Calculated properties

AuGeP [C2] / r2SCAN / constant-volume heat capacity at 50 K: 20.1 J/(mol K) / constant-volume heat capacity at 100 K: 40.2 J/(mol K) / constant-volume heat capacity at 200 K: 60.3 J/(mol K) / constant-volume heat capacity at 298 K: 67.2 J/(mol K) / constant-volume heat capacity at 600 K: 72.9 J/(mol K) / constant-volume heat capacity at 1000 K: 74.1 J/(mol K)
Sr3Pd4Zn2 [C2/m] / r2SCAN / E above hull: 48 meV/atom / cohesion energy: 3.33 eV per atom / Fermi-level density of states: 0.33 per eV per atom / unenhanced Sommerfeld coefficient γ: 7.11 mJ/(mol K²) / density: 6.64 g/cc